Calculated properties

CsK2LiGe3Si (Pnma) / r2SCAN meta-GGA / unit cell volume 996.8 Å³ / number of formula units Z 4